Simulation summary

H2O3PRb (P2_1/c), interstitial Li atom, in equilibrium with the host's decomposition products
functional: r2SCAN with HSE06 band edges
remark: further charges may be stable
E_f(q = +1, EF = E_VBM): -2.91 eV

SrSnV2O8 (C2/c), Sr vacancy, in the growth that favours it most
functional: r2SCAN with HSE06 band edges
remark: further charges may be stable
E_f(q = +2, EF = E_VBM): 2.59 eV
E_f(q = 0, EF = E_VBM): 4.33 eV
E_f(q = -1, EF = E_VBM): 5.77 eV
E_f(q = -2, EF = E_VBM): 7.40 eV

N3Sr2Ta (C2/c), N self-interstitial, growth conditions giving the lowest defect formation energy
functional: r2SCAN with HSE06 band edges
remark: further charges may be stable
E_f(q = -3, EF = E_VBM): 10.40 eV

Cd2Si2AsP3 (C2), Al on Si's site, in the growth that favours it most
functional: r2SCAN with HSE06 band edges
E_f(q = 0, EF = E_VBM): 1.20 eV
E_f(q = -1, EF = E_VBM): 1.23 eV

Sr3SnAs4 (Pnma), Sr vacancy, site 8d at 0.05 0.55 0.31, in the growth that favours it most
functional: r2SCAN+rVV10 with HSE06 band edges
remark: further charges may be stable
E_f(q = -2, EF = E_VBM): 2.10 eV

K2S2SeTh (C2/m), substitutional F impurity at the Se site, growth conditions giving the lowest defect formation energy
functional: r2SCAN+rVV10 with HSE06 band edges
remark: further charges may be stable
E_f(q = +1, EF = E_VBM): -1.96 eV

Bi4O11Ta2 (P-1), Ta self-interstitial, growth conditions giving the lowest defect formation energy
functional: r2SCAN with HSE06 band edges
remark: further charges may be stable
E_f(q = +5, EF = E_VBM): -6.68 eV
E_f(q = +4, EF = E_VBM): -4.21 eV
E_f(q = +3, EF = E_VBM): -1.68 eV
E_f(q = +2, EF = E_VBM): 1.70 eV
E_f(q = +1, EF = E_VBM): 4.62 eV

cubic BaF2, substitutional Y impurity at the Ba site, growth conditions giving the lowest defect formation energy
functional: r2SCAN with HSE06 band edges
E_f(q = +1, EF = E_VBM): -7.07 eV

AgGaSe4Si (I-4), substitutional N impurity at the Se site, growth conditions giving the lowest defect formation energy
functional: r2SCAN+rVV10 with HSE06 band edges
E_f(q = +1, EF = E_VBM): 4.07 eV
E_f(q = 0, EF = E_VBM): 3.38 eV
E_f(q = -1, EF = E_VBM): 3.52 eV

CaAl2Si2-type As2BaMg2, substitutional Se impurity at the As site, growth conditions giving the lowest defect formation energy
functional: r2SCAN+rVV10 with HSE06 band edges
E_f(q = +1, EF = E_VBM): -0.94 eV
E_f(q = 0, EF = E_VBM): 0.70 eV

F6PdZn (R-3), substitutional In impurity at the Zn site, growth conditions giving the lowest defect formation energy
functional: r2SCAN with HSE06 band edges
remark: further charges may be stable
E_f(q = +1, EF = E_VBM): -1.91 eV
E_f(q = 0, EF = E_VBM): 0.53 eV

Ge2MgO5 (P-1), substitutional Al impurity at the Mg site, growth conditions giving the lowest defect formation energy
functional: r2SCAN with HSE06 band edges
E_f(q = +1, EF = E_VBM): -2.42 eV
E_f(q = 0, EF = E_VBM): 2.21 eV
E_f(q = -1, EF = E_VBM): 7.28 eV

Bi(HSeO3)(SeO3) (Cc), Cl on O's site, site 4a at 0.24 0.23 0.13, in the growth that favours it most
functional: r2SCAN+rVV10 with HSE06 band edges
E_f(q = +1, EF = E_VBM): -0.69 eV
E_f(q = 0, EF = E_VBM): 1.64 eV
E_f(q = -1, EF = E_VBM): 4.14 eV

2H-MoS2 (P6_3/mmc), interstitial C atom, growth conditions giving the lowest defect formation energy
functional: r2SCAN+rVV10 with HSE06 band edges
E_f(q = +2, EF = E_VBM): 4.40 eV
E_f(q = +1, EF = E_VBM): 4.01 eV
E_f(q = 0, EF = E_VBM): 3.70 eV
E_f(q = -1, EF = E_VBM): 4.38 eV
E_f(q = -2, EF = E_VBM): 5.48 eV

HgMg3S4 (P-43m), Mg self-interstitial, growth conditions giving the lowest defect formation energy
functional: r2SCAN with HSE06 band edges
E_f(q = +2, EF = E_VBM): -1.38 eV
E_f(q = 0, EF = E_VBM): 3.69 eV

Ag2AlInTe4 (I-4), interstitial H atom, growth conditions giving the lowest defect formation energy
functional: r2SCAN+rVV10 with HSE06 band edges
E_f(q = +1, EF = E_VBM): 1.10 eV
E_f(q = -1, EF = E_VBM): 2.64 eV
E_f(q = -2, EF = E_VBM): 5.06 eV

YCuTeS (P21/c), N on Te's site, in the growth that favours it most
functional: r2SCAN with HSE06 band edges
E_f(q = 0, EF = E_VBM): 3.09 eV
E_f(q = -1, EF = E_VBM): 3.10 eV

CuLaOS (P4/nmm), missing La atom, growth conditions giving the lowest defect formation energy
functional: r2SCAN with HSE06 band edges
remark: further charges may be stable
E_f(q = -3, EF = E_VBM): 5.33 eV

CaGeO3 perovskite (Pnma), missing O atom, defect on 8d at 0.21, 0.54, 0.71, under the growth conditions where it forms most easily
functional: r2SCAN with HSE06 band edges
E_f(q = +2, EF = E_VBM): -3.87 eV
E_f(q = +1, EF = E_VBM): -0.81 eV
E_f(q = 0, EF = E_VBM): 2.26 eV
E_f(q = -1, EF = E_VBM): 6.38 eV
E_f(q = -2, EF = E_VBM): 10.64 eV

As4BeSi2Zn (I-4), interstitial H atom, growth conditions giving the lowest defect formation energy
functional: r2SCAN with HSE06 band edges
E_f(q = +1, EF = E_VBM): 1.23 eV
E_f(q = 0, EF = E_VBM): 2.71 eV
E_f(q = -1, EF = E_VBM): 2.87 eV

Hf3SnO8 (P2), O vacancy, site 2e at 0.23 0.92 0.33, in the growth that favours it most
functional: r2SCAN with HSE06 band edges
remark: further charges may be stable
E_f(q = +2, EF = E_VBM): -3.64 eV
E_f(q = +1, EF = E_VBM): -0.82 eV
E_f(q = 0, EF = E_VBM): 1.91 eV

Ag2CdS3SeSn (Cm), missing Cd atom, growth conditions giving the lowest defect formation energy
functional: r2SCAN+rVV10 with HSE06 band edges
remark: further charges may be stable
E_f(q = 0, EF = E_VBM): 1.77 eV
E_f(q = -2, EF = E_VBM): 2.74 eV

AgSe2Y (P2_12_12_1), missing Ag atom, growth conditions giving the lowest defect formation energy
functional: r2SCAN with HSE06 band edges
E_f(q = 0, EF = E_VBM): 0.70 eV
E_f(q = -1, EF = E_VBM): 0.73 eV

Cu3Ga3Te4Se2 (C2), Te vacancy, site 4c at 0.17 0.26 0.17, in the growth that favours it most
functional: r2SCAN+rVV10 with HSE06 band edges
remark: further charges may be stable
E_f(q = 0, EF = E_VBM): 2.19 eV
E_f(q = -1, EF = E_VBM): 3.15 eV
E_f(q = -2, EF = E_VBM): 3.96 eV

K4O4Sn (P-1), substitutional vanadium impurity at the Sn site, growth conditions giving the lowest defect formation energy
functional: r2SCAN with HSE06 band edges
remark: further charges may be stable; Its formation energy is below zero at every Fermi level, so either the crystal takes up this defect in bulk, or a competing phase that would limit it isn't listed
E_f(q = +1, EF = E_VBM): -3.35 eV
E_f(q = 0, EF = E_VBM): -0.34 eV

Cu3STe3V (R3m), missing Cu atom, growth conditions giving the lowest defect formation energy
functional: r2SCAN with HSE06 band edges
E_f(q = 0, EF = E_VBM): 1.06 eV
E_f(q = -1, EF = E_VBM): 1.12 eV

Cu6NbTe8V (P-42m), substitutional Co impurity at the Nb site, growth conditions giving the lowest defect formation energy
functional: r2SCAN+rVV10 with HSE06 band edges
remark: further charges may be stable
E_f(q = -1, EF = E_VBM): 1.58 eV
E_f(q = -2, EF = E_VBM): 2.84 eV
E_f(q = -3, EF = E_VBM): 4.63 eV

CuS7SiY3 (P6_3), missing Y atom, growth conditions giving the lowest defect formation energy
functional: r2SCAN with HSE06 band edges
remark: further charges may be stable
E_f(q = +3, EF = E_VBM): 1.75 eV
E_f(q = +1, EF = E_VBM): 1.96 eV
E_f(q = 0, EF = E_VBM): 3.23 eV
E_f(q = -1, EF = E_VBM): 3.29 eV
E_f(q = -2, EF = E_VBM): 3.94 eV
E_f(q = -3, EF = E_VBM): 5.29 eV

F4Pt (Fdd2), substitutional S impurity at the F site, 16b position, fractional coordinates 0.12, 0.09, 0.26, optimal growth conditions for forming the defect
functional: r2SCAN with HSE06 band edges
E_f(q = 0, EF = E_VBM): 2.65 eV

O4ScV (Cmcm), missing O atom, 8f site at (0, 0.24, 0.04), most favorable growth conditions for the defect
functional: r2SCAN with HSE06 band edges
remark: further charges may be stable
E_f(q = +2, EF = E_VBM): -3.09 eV
E_f(q = +1, EF = E_VBM): -0.84 eV
E_f(q = 0, EF = E_VBM): 2.84 eV

Bi3LaTe6 (P2_1/m), interstitial H atom, growth conditions giving the lowest defect formation energy
functional: r2SCAN+rVV10 with HSE06 band edges
E_f(q = +1, EF = E_VBM): 1.09 eV
E_f(q = -1, EF = E_VBM): 2.43 eV

C6H5K2NaO7 (P-1), N on O's site, site 2i at 0.41 0.09 0.2, in equilibrium with the phases into which the crystal would decompose
functional: r2SCAN+rVV10 with HSE06 band edges
E_f(q = +1, EF = E_VBM): 0.05 eV
E_f(q = 0, EF = E_VBM): 2.40 eV
E_f(q = -1, EF = E_VBM): 6.03 eV